DFT results

## rutile nickel fluoride, for T = 600 K
r²SCAN+U results
κL along a in a single 100 nm grain: 5.4 W/mK
b-axis lattice thermal conductivity of a single 100 nm grain: 5.4 W/mK
grain-interior phonon thermal conductivity parallel to c at 100 nm grain size: 9.2 W/mK